compound; space group; system; functional; remark; hole conductivity effective mass (directional harmonic mean) [m₀]
orthorhombic KAlO2; -; (001) biaxial strain, ε∥ = +1.6%, ε⊥ = 0; HLE16; doubtful; 4.322
Cd2HgZnSTe3; Amm2; -; TASK; -; 0.234